Calculated properties

1. BaAu6Sn8 [R-3]: r2SCAN meta-GGA Fermi-level DOS projected onto Ba 5d orbitals (per eV per Ba atom) 0.46, Fermi-level DOS projected onto Au 5d orbitals (per eV per Au atom) 0.087, Fermi-level DOS projected onto Sn 5s orbitals (per eV per Sn atom) 0.071, Fermi-level DOS projected onto Sn 5p orbitals (per eV per Sn atom) 0.54
2. InGa₂Bi₂ [P4/mbm, No. 127]: r2SCAN+rVV10 Fermi-level DOS projected onto In 5s orbitals (per eV per In atom) 0.092, Fermi-level DOS projected onto In 5p orbitals (per eV per In atom) 0.23, Fermi-level DOS projected onto Ga 4s orbitals (per eV per Ga atom) 0.11, Fermi-level DOS projected onto Ga 4p orbitals (per eV per Ga atom) 0.23, Fermi-level DOS projected onto Bi 6s orbitals (per eV per Bi atom) 0.034, Fermi-level DOS projected onto Bi 6p orbitals (per eV per Bi atom) 0.43
3. Y₆VO₁₂ [R-3, No. 148]: r2SCAN meta-GGA Fermi-level DOS projected onto Y 4d orbitals (per eV per Y atom) 0.044, Fermi-level DOS projected onto V 3d orbitals (per eV per V atom) 0.025, Fermi-level DOS projected onto O 2p orbitals (per eV per O atom) 0.67
4. SrSc₂In₃ [P4/mmm, No. 123]: r2SCAN meta-GGA Fermi-level DOS projected onto Sr 4d orbitals (per eV per Sr atom) 0.46, Fermi-level DOS projected onto Sc 3d orbitals (per eV per Sc atom) 1.14, Fermi-level DOS projected onto In 5s orbitals (per eV per In atom) 0.057, Fermi-level DOS projected onto In 5p orbitals (per eV per In atom) 0.26
5. NaPd₄P₂ [Cmmm, No. 65]: r2SCAN meta-GGA Fermi-level DOS projected onto Pd 4d orbitals (per eV per Pd atom) 0.29, Fermi-level DOS projected onto P 3p orbitals (per eV per P atom) 0.41
6. Ta₆ReTc [I4/mmm, No. 139]: r2SCAN meta-GGA Fermi-level DOS projected onto Ta 5d orbitals (per eV per Ta atom) 0.51, Fermi-level DOS projected onto Re 5d orbitals (per eV per Re atom) 0.27, Fermi-level DOS projected onto Tc 4d orbitals (per eV per Tc atom) 0.28
7. UNp₂F₁₁ [Ibam, No. 72]: r2SCAN+U Fermi-level DOS projected onto U 6d orbitals (per eV per U atom) 0.005, Fermi-level DOS projected onto U 5f orbitals (per eV per U atom) 0.061, Fermi-level DOS projected onto Np 6d orbitals (per eV per Np atom) 0.019, Fermi-level DOS projected onto Np 5f orbitals (per eV per Np atom) 2.35, Fermi-level DOS projected onto F 2p orbitals (per eV per F atom) 0.028
8. Sc₄RhZn₃ [Pmmm, No. 47]: r2SCAN meta-GGA Fermi-level DOS projected onto Sc 3d orbitals (per eV per Sc atom) 0.90, Fermi-level DOS projected onto Rh 4d orbitals (per eV per Rh atom) 0.38, Fermi-level DOS projected onto Zn 3d orbitals (per eV per Zn atom) 0.018